| Crystal | Space group | Method | Result |
|---|---|---|---|
| Bi2Hf2NaTa4 | I4/mmm, tetragonal | r2SCAN, harmonic | r2SCAN first phonon gap ω_top/ω_bottom (no gap = 1) 1; zero-point energy (r2SCAN) 19.5 meV atom⁻¹; entropy of lattice vibrations at 298 K at the r2SCAN level 396.0 J/(mol K) |
| Ga5Ni6 | C2/m, monoclinic | r2SCAN | hull distance 6 meV atom⁻¹; cohesive energy Ec 4.21 eV per atom; D(EF) 0.45 per eV per atom; unrenormalized Sommerfeld coefficient γ0 11.7 mJ/(mol K²); mass density 8.65 g cm⁻³ |